When tetragonal ordered Mg0.5Zn0.5O (I41/amd) is calculated with DFT (PBEsol), the me* is 0.27 m₀. When alpha-LiFeO2-type InLiO2 is calculated with WC, the me* is 0.29 m₀. When ScAlN2 (P3m1) (-1.5% biaxial strain in the (0001) plane) is calculated with DFT (PBE) (remark: doubtful), the me* is 0.84 m₀. When rock-salt MgS is calculated with DFT (PBEsol), the me* is 0.35 m₀. We ran DFT (PBE) on tetragonal ordered Sc0.5In0.5N (P-4m2) (-0.5% biaxial strain parallel to (001)) and found that its me* is 0.27 m₀. We ran DFT (PBE) on NaCl-type CaSe (+2.25% [001] uniaxial strain, lateral dimensions fixed) (remark: doubtful) and found that its me* is 0.41 m₀. We ran DFT (PBEsol) on B1 PbSe (+3% axial strain in the [001] direction) (remark: doubtful: the gap is so narrow that the bands may be inverted) and found that its me* is 0.11 m₀. When unstrained PbSe (Fm-3m) is measured, the electron mass is 0.3 m_e (average weighted mass). When Rb3KI4 (Pm-3m) is calculated with DFT (PBE), the me* is 0.35 m₀. We ran DFT (PBEsol) on zincite (OZn) and found that its me* is 0.13 m₀. In the lab, OZn (P63mc) shows an electron mass of 0.27 m_e (mean value). We ran DFT (r2SCAN) on hexagonal ClOTl3 (P63/mmc) and found that its me* is 0.35 m₀. When wurtzite AlSb is calculated with LAK, the me* is 0.17 m₀. In experiments on AlSb (zincblende, F-43m), the electron mass is 0.39 m_e. We ran SCAN on Ca2TeS (P4/mmm) and found that its me* is 0.35 m₀. We ran DFT (r2SCAN) on Pb3Se2Br2 (R-3m) and found that its me* is 0.30 m₀. We ran DFT (r2SCAN) on rhombohedral I3Sc (R-3) and found that its me* is 2.17 m₀. When Ga2AlP2Sb (Cm) is calculated with DFT (PBEsol), the me* is 0.23 m₀. We ran DFT (PBEsol) on cubic ordered Mg0.75Zn0.25O (Pm-3m) (-3% biaxial strain parallel to (001)) and found that its me* is 0.29 m₀. We ran WC on tetragonal ordered Mg0.5Zn0.5Te (P-4m2) (-0.5% biaxial strain parallel to (001)) and found that its me* is 0.13 m₀. We ran r2SCAN+D3(BJ) on trigonal GeP2Pb (P3m1) and found that its me* is 0.32 m₀. We ran DFT (PBEsol) on α-quartz O2Si (+2% biaxial strain parallel to (0001)) and found that its me* is 0.51 m₀. Measurements on O2Si (amorphous) find an electron mass of 0.5 m_e (film, tunnelling effective mass, thermally grown thin oxide, Fowler-Nordheim tunnelling). When zinc-blende SZn (F-43m) is calculated with revPBE, the me* is 0.18 m₀. As measured, it has an electron mass of 0.34 m_e (zincblende, average mass at zone centre). We ran r2SCAN+rVV10 on tetragonal Be3CaO4 (I-42m) and found that its me* is 0.51 m₀. We ran DFT (LDA) on c-BP (+1.6% axial strain in the [001] direction) and found that its me* is 0.31 m₀. In the lab, unstrained BP (zincblende, F-43m) shows an electron mass of 0.67 m_e (300 K). When tetragonal CLi2N2 (I4/mmm) (+1% axial strain in the [001] direction) is calculated with DFT (r2SCAN), the me* is 0.71 m₀. We ran r2SCAN+D3(BJ) on Bi3SbS2Te4 (Cm) and found that its me* is 0.14 m₀. When HfGeO4 (I-4m2) is calculated with DFT (PBEsol), the me* is 0.50 m₀. When triclinic BrIPdSe (P-1) is calculated with r2SCAN+rVV10, the me* is 0.70 m₀. When cubic BN (-0.5% biaxial strain parallel to (111)) is calculated with non-SCC DFTB (tight binding), the me* is 0.52 m₀. When 3C-GaP (-1.5% biaxial strain parallel to (001)) is calculated with PBE+rVV10L, the me* is 0.32 m₀. When unstrained GaP (zincblende, F-43m) is measured, the electron mass is 0.35 m_e. When antifluorite Li2Te is calculated with PBEsol+D3, the me* is 0.35 m₀. We ran DFT (PBE) on trigonal BGaNP (P3m1) and found that its me* is 0.24 m₀. When KAuO2 (Cmcm) is calculated with DFT (r2SCAN), the me* is 1.23 m₀. When zinc-blende SiGe (F-43m) is calculated with DFT (LDA), the me* is 0.26 m₀.